Computed values

| compound | symmetry | case | method | result |
|---|---|---|---|---|
| Mg5Ga5Sn | P-6m2 | - | r²SCAN | intensity reflection coefficient at 450 nm 79 %; intensity reflection coefficient at 550 nm 80 %; intensity reflection coefficient at 633 nm 81 %; intensity reflection coefficient at 650 nm 81 % |
| triclinic C10H12N4OS | P-1 | - | r2SCAN+rVV10 | C 2p PDOS per atom integrated over occupied states 2.7; centre of gravity of the occupied C 2p states with respect to the top of the valence band -5.30 eV; H 1s PDOS per atom integrated over occupied states 0.6; centre of gravity of the occupied H 1s states with respect to the top of the valence band -6.10 eV; O 2p PDOS per atom integrated over occupied states 4.2; centre of gravity of the occupied O 2p states with respect to the top of the valence band -5.08 eV |
| orthorhombic Si2Se | Ama2 | temperature: 300, grain: 20, mass of: Se, mass: 28.1 | Boltzmann equation in r2SCAN, with Se's mass set to 28.1 | average lattice thermal conductivity at room temperature for a grain size of 20 nm (BTE, r2SCAN, atomic mass of one element modified) 5.83 W/m-K |